{"formula": "SnSiGe2", "sg": "P-4m2", "xc": "PBEsol", "unit cell volume (4 atoms) [Å³]": 98.60}
{"formula": "rhombohedral LuNaPo₂", "sg": "#166", "xc": "PBEsol", "unit cell volume (hexagonal axes, 12 atoms) [Å³]": 385.0}